* HfN4TaTi2 [P2/m]: r2SCAN ε′(633 nm) -15, imaginary part of the dielectric function at 633 nm 3.6
* AgInMg2S4 [Cm]: r2SCAN enthalpy of formation -1.09 eV atom⁻¹
* AgBiCu2F8 [I422]: r2SCAN shifted to the HSE06 gap direct-transition absorption onset at α = 1 × 10⁴ cm⁻¹ 3.95 eV, calculated optical absorption onset relative to Eg 0.03 eV, direct-transition absorption onset at α = 10 × 10⁴ cm⁻¹ 3.96 eV, direct-transition absorption coefficient α(589 nm) 0.00 per μm, photovoltaic efficiency limit of a 0.5 μm film from direct optical transitions 0.0 %
* Mn3Sn [Pm-3m]: r2SCAN (remark: not the ground state) lowest zone-center optical phonon frequency (negative if imaginary) 144.4 cm⁻¹
* NaSn2(PO4)3 [R-3]: r2SCAN calculated Eg^dir 4.63 eV, calculated Eg^SOC 4.59 eV
* Al2GeO5 [Cmcm]: r2SCAN me*[100] 0.43 mₑ, electron effective mass along c 0.45 mₑ, electron mass parallel to the b-axis 0.55 mₑ
* Al2As2Ga3N3 [Cm]: SevenNet-l3i5 (machine-learned potential) bulk elastic modulus 81 GPa
* Br2Pd2Se [I41/amd]: r2SCAN+rVV10 Se-site Vzz 7.95 ×10²¹ V/m², asymmetry parameter of the electric field gradient at Se 0.00, Br-site Vzz -36.6 ×10²¹ V/m², asymmetry parameter of the electric field gradient at Br 0.04, absolute value of eQV_zz/h at the bromine nucleus 273 MHz, highest ν_NQR(Br) 137 MHz
* RbLi2Sb [R-3m]: PBEsol lowest zone-center optical phonon frequency (negative if imaginary) 44.18 cm⁻¹
* NiO9P2V [Pnma]: r2SCAN+U calculated Eg^dir 0.32 eV
* Bi2CaS4 [Pnma], T/K = 300: r2SCAN+rVV10 median free path ℓ of the phonons that carry heat 14 nm, v_median of heat-carrying phonons 1.5 km s⁻¹, median τ of heat-carrying phonons 9.5 ps
* AgZn2BO4 [I-42m]: r2SCAN electron Fröhlich coupling constant 1.11, conduction-band polaron binding energy 74 meV, m*_pol (electron) 0.37 mₑ, Frohlich coupling strength for holes 2.67, hole-polaron binding energy Eb 181 meV, hole effective mass including the polaron correction 2.9 mₑ
* RbLi4Ag3Cl12 [Im-3]: HSE06 calculated Eg (one spin channel) 2.28 eV
* Sb2Zn [P21/c]: r2SCAN + SOC (remark: The undoped crystal's own electrons and holes change the coefficient by 10 μV/K or more up to 10¹⁸ per cm³ at 600 K and up to 10¹⁹ at 900 K, and the second set's often at heavier doping and lower temperature too. Those values hang on the gap, and on giving electrons and holes the same relaxation time. r2SCAN usually makes a gap too narrow. HSE06 gives these bands a gap of 0.80 eV) σ/τ in the direction of maximum conductivity at zero doping and T = 300 K 0.00016 ×10¹⁸ per Ω m s, σ/τ in the direction of maximum conductivity at zero doping and T = 600 K 0.086 ×10¹⁸ per Ω m s, σ/τ in the direction of maximum conductivity at zero doping and T = 900 K 0.91 ×10¹⁸ per Ω m s, undoped σ/τ along the second-best conducting axis at room temperature 5.1e-05 ×10¹⁸ per Ω m s, undoped σ/τ along the second-best conducting axis at 600 K 0.023 ×10¹⁸ per Ω m s, undoped σ/τ along the second-best conducting axis at 900 K 0.22 ×10¹⁸ per Ω m s
* Ag4Sc3Y [P4/mmm]: r2SCAN shear modulus G 32.6 GPa, E 86.7 GPa, negative ratio of transverse to axial strain 0.33, density ρ 6.52 g/cm³, B 84.0 GPa, elastic anisotropy (universal index) 0.47
* K2Li2NpTe4 [C2/m]: HSE06 calculated E_gap 1.44 eV
* Fe4HfMn(110) surface [F-43m]: r2SCAN surface energy per unit area 2.31 J m⁻²
* Ag2AsInS4 [Ama2]: r2SCAN harmonic average of the effective mass of holes over crystal directions 0.620 mₑ
* B2Pt3(10-11) surface [R-3c], top layer Pt, then B: r2SCAN mean in-plane tensile surface stress 2.1 N/m
* AgH3C5O3S [P-1]: r2SCAN average Bader volume of Ag 20.7 Å³, average Bader volume of H 5.6 Å³, average Bader volume of C 10.5 Å³, average Bader volume of O 16.2 Å³, average Bader volume of S 5.1 Å³
* CuF8Hg2 [C2/m]: r2SCAN DOS at the Fermi level (SOC included) 0.21 per eV per atom
* Au2InMg8 [Imm2]: r2SCAN optical absorption per unit volume of a small spherical particle in water between 400 and 700 nm 10 μm²/μm³, optical absorption per unit volume of a small spherical particle in water between 700 and 1350 nm 3.1 μm²/μm³
* P-62m Yb3Si5(10-10) on P63mc CdS(10-10): r2SCAN+rVV10 with HSE06 band edges (remark: this method failed a lab check: a barrier's change between two metals on one substrate) electron injection barrier 0.909 eV, hole injection barrier 1.28 eV
* Ba3Ir2O7 [I4/mmm]: r2SCAN average spin moment per Ir atom including induced moments 0.73 μ_B